Calculated properties

When LaCoGe6 (P4/mmm) is calculated with DFT (LDA) (remark: doubtful: it includes the strain energy of another functional's geometry), the E_f is -0.22 eV atom⁻¹.

When gold silver indium antimonide (Au3AgIn3Sb2) (C222_1) is calculated with SevenNet-0 (machine-learned potential), the E_f is -0.14 eV atom⁻¹.

We ran DFT (r2SCAN) on In2Ga2AlAs5 (I-4m2) and found that its E_f is -0.45 eV atom⁻¹.

When manganese indium chloride (MnIn3Cl5) (I4/mcm) is calculated with r2SCAN+U+rVV10, the E_f is -1.14 eV atom⁻¹.

When In2AlP2As (Cm) is calculated with SevenNet-l3i5+D3(BJ) (machine-learned potential), the E_f is -0.29 eV atom⁻¹.

We ran DFT (r2SCAN) on BiO6SbSr (P312) and found that its E_f is -1.78 eV atom⁻¹.

We ran r2SCAN+rVV10 on Ra3SrTe4 (Cmmm) and found that its E_f is -1.98 eV atom⁻¹.

When lanthanum palladium silicide (La2PdSi3) (P6/mmm) is calculated with DFT (r2SCAN), the E_f is -0.98 eV atom⁻¹.

We ran r2SCAN+rVV10 on Bi2La6SbTe3 (C2/m) and found that its E_f is -1.64 eV atom⁻¹.

We ran DFT (r2SCAN) on scandium aluminum indium fluoride (Sc3AlIn2F14) (Imm2) and found that its E_f is -3.64 eV atom⁻¹.

We ran PET-OMat-S (machine-learned potential) on the Mn-Co-Ga compound MnCo4Ga3 (R-3m) and found that its E_f is -0.26 eV atom⁻¹.

We ran DFT (r2SCAN) on Ba3Nb6O26Si4 (P31m) (spin-unpolarized) and found that its E_f is -3.11 eV atom⁻¹.

We ran DFT (r2SCAN) on O2SSrZr (P4mm) and found that its E_f is -3.13 eV atom⁻¹.

We ran HSE06+D3 on zirconium selenide (ZrSe2) (P-3m1) and found that its E_f is -1.54 eV atom⁻¹.

We ran DFT (r2SCAN) on SrIr4Sn6 (I-42m) and found that its E_f is -0.45 eV atom⁻¹.

When CsLaS2SeTl2 (P2_1/m) is calculated with r2SCAN+rVV10, the E_f is -1.41 eV atom⁻¹.

When yttrium rhodium carbide (YRhC2) (Amm2) is calculated with SCAN+rVV10 (remark: doubtful: it includes the strain energy of another functional's geometry), the E_f is -0.48 eV atom⁻¹.

In the lab, LaMg (Pm-3m) shows a formation enthalpy of -4.3 kcal/mol (298 K). We ran DFT (r2SCAN) on CsCl-type LaMg and found that its E_f is -0.12 eV atom⁻¹.

We ran PET-OMat-S (machine-learned potential) on the Nb-Co-Ir compound Nb4Co3Ir5 (P2/m) and found that its E_f is -0.29 eV atom⁻¹.

We ran r2SCAN+D4 on titanium selenide (TiSe7) (P2_1/m) and found that its E_f is -0.44 eV atom⁻¹.

We ran DFT (r2SCAN) on BaPbBe2F8 (C2/m) and found that its E_f is -3.44 eV atom⁻¹.

We ran PET-MAD-S 1.6 (machine-learned potential) on Al3In3PSb5 (Pmm2) (remark: doubtful: it relaxed to a cell whose proportions differ from the given one's by over 8%) and found that its E_f is 0.05 eV atom⁻¹.

Experimentally, CaAl2 (Fd-3m) has a formation enthalpy of -100 kJ/mol, or -0.346 eV/atom. We ran vdW-DF2 on C15 CaAl2 (Fd-3m) and found that its E_f is -0.39 eV atom⁻¹.

We ran DFT-PBEsol on CoAgCu4 (Amm2) (1 + 1 superlattice) and found that its E_f is 0.20 eV atom⁻¹.

We ran r2SCAN+D3(BJ) on Mg2SiSe4 (Fd-3m) and found that its E_f is -0.96 eV atom⁻¹.

When the Mg-Ir-Au compound Mg6Ir2Au (P-3m1) is calculated with DFT (r2SCAN), the E_f is -0.36 eV atom⁻¹.

We ran r2SCAN+rVV10 on iron gallium selenide (FeGa2Se4) (P-3m1) and found that its E_f is -0.58 eV atom⁻¹.

When a substitutionally disordered alloy of Ca0.754Ba0.246O (Fm-3m) is calculated with DFT (r2SCAN), the E_f is -3.01 eV atom⁻¹.

When the Co-Ni-Ir compound Co3Ni4Ir (C2/m) is calculated with DFT (r2SCAN), the E_f is 0.03 eV atom⁻¹.

When barium zinc silicide (BaZnSi) (P-6m2) is calculated with DFT-PBEsol, the E_f is -0.40 eV atom⁻¹.

We ran r2SCAN+D3(BJ) on AgC4P3 (Ima2) and found that its E_f is 0.90 eV atom⁻¹.

We ran DFT (r2SCAN) on barium lanthanum hafnium oxide (Ba3LaHf2O9) (P-3m1) and found that its E_f is -3.33 eV atom⁻¹.